First-principles data

Within HSE06, orthorhombic indium tantalate (InTaO4) (Cmmm) ((001) biaxial strain, ε = +3%) is found to have a longest distance from In to its first shell of neighbours of 2.321 Å and a strain normal to the (001) plane of -1.553 %.
Within r2SCAN, In2B2PAs3 (Cm) (-0.75% biaxial strain in the (010) plane) is found to have a longest distance from In to its first shell of neighbours of 2.616 Å and a strain normal to the (010) plane of 0.520 %.